MoCr2Sn6 [C222]
functional: SevenNet-l3i5 (machine-learned potential)
conventional cell volume (Z = 2): 371.5 Å³

Ba2CdReO6 (barium cadmium rhenium oxide) [Fm-3m]
functional: PBEsol
conventional cell volume (40 atoms): 569.8 Å³

BiInO3 [R3c]
functional: PBEsol
cell volume (hexagonal axes, Z = 6): 430.2 Å³
volume per atom: 14.34 Å³

YAlO3 [R-3c]
functional: PBEsol
unit cell volume (hexagonal axes, Z = 6): 301.4 Å³

intermetallic Fe3Ni4Al [I4/mmm]
functional: r2SCAN
unit-cell volume (Z = 2): 182.2 Å³

intermetallic Au2AgPd7Sn2 [Cm]
functional: PBEsol
volume of the conventional unit cell: 384.4 Å³
number of atoms in the cell: 24

Tl3TeI [C2/m]
functional: LDA
volume of the conventional unit cell (20 atoms): 700.0 Å³

Ta4NbMoC6 (tantalum niobium molybdenum carbide) [Cm]
functional: LDA
cell volume V (Z = 2): 257.7 Å³
volume per atom: 10.74 Å³